First-principles data

- MgTiIn2 (space group P4/mmm): Meep, on r2SCAN polarization extinction ratio (PER) of the wire grid at 365 nm 36.1 dB, wire grid polarizer transmission (365 nm) 66 %
- NbAs₂ (niobium diarsenide) (space group C2/m): Meep, on r2SCAN polarization extinction ratio (PER) of the wire grid at 365 nm 52.8 dB, wire grid polarizer transmission (365 nm) 59 %